First-principles data

When Hf19.1Ge7.1Ta6.1O67.7 glass is calculated with r2SCAN+rVV10 (remark: a learned potential made the glass), the density ρ is 7.95 g/cm³.
When CaTe3 (#113) is calculated with r²SCAN, the density ρ is 5.49 g/cm³, the decomposition energy (negative if stable) is 188 meV atom⁻¹ and the cohesive energy (E_coh) is 3.00 eV per atom.
When Sc5In (P-62m) is calculated with GGA-PBEsol, the density ρ is 4.098 g/cm³, the average nearest-neighbour interatomic distance is 3.129 angstrom, the unit-cell edge length a is 5.583 angstrom, the c is 5.097 angstrom and the average Sc-site bond length (12 nearest neighbors) is 3.194 angstrom.
We ran r2SCAN+rVV10 on AgInSeS (I212121) and found that its density ρ is 5.37 g/cm³.